| Crystal | Space group | System | Functional | Remark | Energy of H2's fragments side by side in r2SCAN [eV] |
|---|---|---|---|---|---|
| YMg4Ga2 | P42/mnm | (211) surface | r²SCAN | on (211), next to Ga, Mg and Y | -0.70 |
| LiRhZnGe | F-43m, no. 216 | (1 1 0) surface | r²SCAN | on (110), next to Rh and Zn | -0.34 |